With r²SCAN, we obtain for Ca$_2$Rh (Fm-3m) an occupation n_4d per Rh atom of 9.2 and a barycentre of the filled part of the Rh 4d band referenced to the Fermi energy of -1.53 eV.
Calculations on tantalum triselenide (TaSe$_3$) (P2$_1$/m) (no spin) with optB86b-vdW yield a ΔH$_f$ of -0.6 eV/atom.
With r²SCAN, we obtain for LaScSe$_2$ (R3m) (remark: doubtful) a 300 K lattice-scattering resistivity in the basal plane of 35.80 μΩ cm, a phonon-limited resistivity along the c axis at 300 K of 74.41 μΩ cm, an EPC constant λ of 0.164 and a mean free path l$_e$ of conduction electrons at 300 K of 9.911 nm.
Calculations on TaS$_2$ (0001)/Ti$_2$O (0001) with r²SCAN+rVV10 yield a work per unit area to separate the interface into two free surfaces of 3.37 J m-2, a shortest nearest-neighbor distance across the interface of 2.32 Å and a work function difference (TaS$_2$ minus Ti$_2$O) of 1.43 eV.